Simulation summary

Crystal; Space group; Method; Remark; net moment m per formula unit [μB]
hexagonal GdNi2Si3; P6/mmm; DFT (PBE); another spin order may be lower; 6.79